First-principles data

| Crystal | Symmetry | Theory | HSE06 energy gap of a single layer in vacuum [eV] |
|---|---|---|---|
| Bi2MgTe4 | R-3m | HSE06 hybrid DFT | 1.64 |